We ran SevenNet-l3i5 (machine-learned potential) on CuCaS$_2$ (space group P4/mmm) (remark: without LO-TO splitting) and found that its highest Γ-point phonon frequency is 256 1/cm.